PBEsol+DMFT gives Sc2NiAg (P4/mmm, #123) a Sommerfeld coefficient γ of 7.580 mJ/(mol K²).
PBEsol+DMFT predicts that CdCo2P2 (I4/mmm, #139) (+0.75% isotropic strain within the (100) plane) has a Sommerfeld coefficient γ of 12.895 mJ/(mol K²).